{"compound": "SrCoAuP", "space_group": "P4/nmm", "method": "r²SCAN", "EFG Vzz (Sr) [×10²¹ V/m²]": -6.43, "(Vxx − Vyy)/Vzz at the Sr site": 0.00, "Sr quadrupolar coupling constant CQ (absolute value) [MHz]": 47.5, "Sr NQR frequency ν_NQR (highest line) [MHz]": 7.91, "EFG Vzz (Co) [×10²¹ V/m²]": -2.60, "(Vxx − Vyy)/Vzz at the Co site": 0.00}
{"compound": "rhombohedral Zn6InGa12", "space_group": "R-3m", "method": "r²SCAN", "EFG Vzz (Zn) [×10²¹ V/m²]": 1.02, "(Vxx − Vyy)/Vzz at the Zn site": 0.04, "Zn quadrupolar coupling constant CQ (absolute value) [MHz]": 3.00, "Zn NQR frequency ν_NQR (highest line) [MHz]": 0.900, "EFG Vzz (In) [×10²¹ V/m²]": -12.7, "(Vxx − Vyy)/Vzz at the In site": 0.00}
{"compound": "VMoB3", "space_group": "Cmcm", "method": "r²SCAN", "EFG Vzz (V) [×10²¹ V/m²]": 1.73, "(Vxx − Vyy)/Vzz at the V site": 0.46, "V quadrupolar coupling constant CQ (absolute value) [MHz]": 2.18, "V NQR frequency ν_NQR (highest line) [MHz]": 0.457, "EFG Vzz (Mo) [×10²¹ V/m²]": -3.26, "(Vxx − Vyy)/Vzz at the Mo site": 0.22}
{"compound": "orthorhombic BaTm2S4", "space_group": "Pnma", "method": "r2SCAN+rVV10", "EFG Vzz (Ba) [×10²¹ V/m²]": 4.79, "(Vxx − Vyy)/Vzz at the Ba site": 0.65, "Ba quadrupolar coupling constant CQ (absolute value) [MHz]": 27.3, "Ba NQR frequency ν_NQR (highest line) [MHz]": 14.6}
{"compound": "Sr3CeTh2P6", "space_group": "C2/m", "method": "r2SCAN+rVV10", "EFG Vzz (Ce) [×10²¹ V/m²]": 4.57, "(Vxx − Vyy)/Vzz at the Ce site": 0.04, "EFG Vzz (Th) [×10²¹ V/m²]": 9.85, "(Vxx − Vyy)/Vzz at the Th site": 0.00, "Th quadrupolar coupling constant CQ (absolute value) [MHz]": 741, "Th NQR frequency ν_NQR (highest line) [MHz]": 222}
{"compound": "trigonal CrSnSbO6", "space_group": "P-31c", "method": "r2SCAN+U", "EFG Vzz (Cr) [×10²¹ V/m²]": 0.38, "(Vxx − Vyy)/Vzz at the Cr site": 0.01, "Cr quadrupolar coupling constant CQ (absolute value) [MHz]": 1.36, "Cr NQR frequency ν_NQR (highest line) [MHz]": 0.682, "EFG Vzz (Sn) [×10²¹ V/m²]": -0.70, "(Vxx − Vyy)/Vzz at the Sn site": 0.00}
{"compound": "trigonal Ba2TeCl2", "space_group": "P-3m1", "method": "r2SCAN+rVV10", "EFG Vzz (Cl) [×10²¹ V/m²]": -0.41, "(Vxx − Vyy)/Vzz at the Cl site": 0.00, "Cl quadrupolar coupling constant CQ (absolute value) [MHz]": 0.800, "Cl NQR frequency ν_NQR (highest line) [MHz]": 0.400}
{"compound": "C10H11ClN2O2S", "space_group": "P-1", "method": "r2SCAN+rVV10", "EFG Vzz (S) [×10²¹ V/m²]": 20.7, "(Vxx − Vyy)/Vzz at the S site": 0.76, "S quadrupolar coupling constant CQ (absolute value) [MHz]": 34.8, "S NQR frequency ν_NQR (highest line) [MHz]": 19.0, "EFG Vzz (Cl) [×10²¹ V/m²]": 34.6, "(Vxx − Vyy)/Vzz at the Cl site": 0.14}
{"compound": "tetragonal SrMg2Sn2O7", "space_group": "I4/mmm", "method": "r²SCAN", "EFG Vzz (Sr) [×10²¹ V/m²]": -2.30, "(Vxx − Vyy)/Vzz at the Sr site": 0.00, "Sr quadrupolar coupling constant CQ (absolute value) [MHz]": 16.9, "Sr NQR frequency ν_NQR (highest line) [MHz]": 2.82, "EFG Vzz (Mg) [×10²¹ V/m²]": 1.28, "(Vxx − Vyy)/Vzz at the Mg site": 0.00}
{"compound": "tetragonal Zn4Al", "space_group": "I4/m", "method": "r²SCAN", "EFG Vzz (Zn) [×10²¹ V/m²]": -0.48, "(Vxx − Vyy)/Vzz at the Zn site": 0.99, "Zn quadrupolar coupling constant CQ (absolute value) [MHz]": 1.42, "Zn NQR frequency ν_NQR (highest line) [MHz]": 0.376, "EFG Vzz (Al) [×10²¹ V/m²]": 0.05, "(Vxx − Vyy)/Vzz at the Al site": 0.01}
{"compound": "monoclinic Sc2ZnAl2", "space_group": "C2/m", "method": "r²SCAN", "EFG Vzz (Zn) [×10²¹ V/m²]": 4.17, "(Vxx − Vyy)/Vzz at the Zn site": 0.14, "Zn quadrupolar coupling constant CQ (absolute value) [MHz]": 12.3, "Zn NQR frequency ν_NQR (highest line) [MHz]": 3.67}
{"compound": "tetragonal NaLi2NpO4", "space_group": "I-4m2", "method": "r2SCAN+U", "EFG Vzz (Na) [×10²¹ V/m²]": 0.23, "(Vxx − Vyy)/Vzz at the Na site": 0.09, "Na quadrupolar coupling constant CQ (absolute value) [MHz]": 0.570, "Na NQR frequency ν_NQR (highest line) [MHz]": 0.285}
{"compound": "Tb5Si3C", "space_group": "P63/mcm", "method": "r²SCAN", "EFG Vzz (Si) [×10²¹ V/m²]": 3.97, "(Vxx − Vyy)/Vzz at the Si site": 0.22, "EFG Vzz (C) [×10²¹ V/m²]": -1.22, "(Vxx − Vyy)/Vzz at the C site": 0.00}
{"compound": "monoclinic Mn4O7F", "space_group": "P21", "method": "r2SCAN+U", "EFG Vzz (F) [×10²¹ V/m²]": 10.7, "(Vxx − Vyy)/Vzz at the F site": 0.81}
{"compound": "CrFe2GaN", "space_group": "C2/m", "method": "r²SCAN", "EFG Vzz (Ga) [×10²¹ V/m²]": -3.86, "(Vxx − Vyy)/Vzz at the Ga site": 0.69, "Ga quadrupolar coupling constant CQ (absolute value) [MHz]": 16.0, "Ga NQR frequency ν_NQR (highest line) [MHz]": 8.58, "EFG Vzz (N) [×10²¹ V/m²]": -1.68, "(Vxx − Vyy)/Vzz at the N site": 0.22}
{"compound": "rhombohedral MgZr3Rh4", "space_group": "R-3m", "method": "r²SCAN", "EFG Vzz (Mg) [×10²¹ V/m²]": 0.20, "(Vxx − Vyy)/Vzz at the Mg site": 0.00, "Mg quadrupolar coupling constant CQ (absolute value) [MHz]": 0.971, "Mg NQR frequency ν_NQR (highest line) [MHz]": 0.291}
{"compound": "triclinic Tl2CoMnCl6", "space_group": "P-1", "method": "r2SCAN+U", "EFG Vzz (Mn) [×10²¹ V/m²]": 0.38, "(Vxx − Vyy)/Vzz at the Mn site": 0.05, "Mn quadrupolar coupling constant CQ (absolute value) [MHz]": 3.01, "Mn NQR frequency ν_NQR (highest line) [MHz]": 0.902}
{"compound": "monoclinic Sr2In3Sn2", "space_group": "C2/m", "method": "r²SCAN", "EFG Vzz (Sr) [×10²¹ V/m²]": -1.31, "(Vxx − Vyy)/Vzz at the Sr site": 0.59, "Sr quadrupolar coupling constant CQ (absolute value) [MHz]": 9.65, "Sr NQR frequency ν_NQR (highest line) [MHz]": 1.56, "EFG Vzz (Sn) [×10²¹ V/m²]": 11.2, "(Vxx − Vyy)/Vzz at the Sn site": 0.58}
{"compound": "Ti3Ta2B6", "space_group": "Cmmm", "method": "r²SCAN", "EFG Vzz (Ta) [×10²¹ V/m²]": -10.0, "(Vxx − Vyy)/Vzz at the Ta site": 0.87, "Ta quadrupolar coupling constant CQ (absolute value) [MHz]": 767, "Ta NQR frequency ν_NQR (highest line) [MHz]": 151}
{"compound": "SrAgVTe3", "space_group": "P21/m", "method": "r2SCAN+rVV10", "EFG Vzz (Ag) [×10²¹ V/m²]": 1.43, "(Vxx − Vyy)/Vzz at the Ag site": 0.89, "EFG Vzz (Sr) [×10²¹ V/m²]": -2.57, "(Vxx − Vyy)/Vzz at the Sr site": 0.85, "Sr quadrupolar coupling constant CQ (absolute value) [MHz]": 19.0, "Sr NQR frequency ν_NQR (highest line) [MHz]": 2.97}
{"compound": "tetragonal Pd4Pt4Te", "space_group": "I4/mmm", "method": "r²SCAN", "EFG Vzz (Pd) [×10²¹ V/m²]": -3.92, "Pd quadrupolar coupling constant CQ (absolute value) [MHz]": 62.6, "Pd NQR frequency ν_NQR (highest line) [MHz]": 18.6, "EFG Vzz (Te) [×10²¹ V/m²]": -2.87, "(Vxx − Vyy)/Vzz at the Te site": 0.00}
{"compound": "YbRu2Ge2", "space_group": "I4/mmm", "method": "r²SCAN", "EFG Vzz (Ru) [×10²¹ V/m²]": 5.97, "(Vxx − Vyy)/Vzz at the Ru site": 0.03, "Ru quadrupolar coupling constant CQ (absolute value) [MHz]": 66.4, "Ru NQR frequency ν_NQR (highest line) [MHz]": 19.9, "EFG Vzz (Ge) [×10²¹ V/m²]": 7.26, "(Vxx − Vyy)/Vzz at the Ge site": 0.00}
{"compound": "triclinic C12H14ClN5O2S", "space_group": "P-1", "method": "r2SCAN+rVV10", "EFG Vzz (S) [×10²¹ V/m²]": 22.0, "(Vxx − Vyy)/Vzz at the S site": 0.54, "S quadrupolar coupling constant CQ (absolute value) [MHz]": 36.8, "S NQR frequency ν_NQR (highest line) [MHz]": 19.3, "EFG Vzz (Cl) [×10²¹ V/m²]": 34.1, "(Vxx − Vyy)/Vzz at the Cl site": 0.06}
{"compound": "trigonal SrPbMnCl6", "space_group": "P-31c", "method": "r2SCAN+U+rVV10", "EFG Vzz (Sr) [×10²¹ V/m²]": 2.91, "(Vxx − Vyy)/Vzz at the Sr site": 0.00, "Sr quadrupolar coupling constant CQ (absolute value) [MHz]": 21.4, "Sr NQR frequency ν_NQR (highest line) [MHz]": 3.57, "EFG Vzz (Pb) [×10²¹ V/m²]": 2.91, "(Vxx − Vyy)/Vzz at the Pb site": 0.00}